Calculations on In2NbZr [P4/mmm] with r²SCAN yield an electrons per atom (filled shells, In 5p) of 2.2 and a band centre from the Fermi level (filled shells, In 5p) of -3.14 eV.
Calculations on Ac2K3S6Y [C2/m] with r2SCAN+rVV10 yield an electrons per atom (filled shells, K 3p) of 6.0, a band centre from the valence band top (filled shells, K 3p) of -12.43 eV, an electrons per atom (filled shells, Y 4d) of 1.7, an electrons per atom (filled shells, Ac 6d) of 1.8, an electrons per atom (filled shells, Ac 5f) of 0.5 and a band centre from the valence band top (filled shells, Ac 5f) of -1.76 eV.